Computed values

Bi$_{14}$O$_{16}$(SeO$_4$)$_5$ (C2), N incorporated on the O sublattice, 4c site (0.19, 0.76, 0.95)
functional: HSE06
charge-state transition level (+/0) referenced to the VBM: 1.05 eV
charge-state transition level (+/0) under the CBM: 2.81 eV
charge-state transition level (0/-) referenced to the VBM: 1.12 eV
charge-state transition level (0/-) under the CBM: 2.74 eV

Ba(PF$_6$)F (P$\bar{1}$), missing F atom, 2i Wyckoff site with reduced coordinates (0.28, 0.59, 0.59)
functional: HSE06
charge-state transition level (+/-) referenced to the VBM: 5.34 eV
charge-state transition level (+/-) under the CBM: 3.34 eV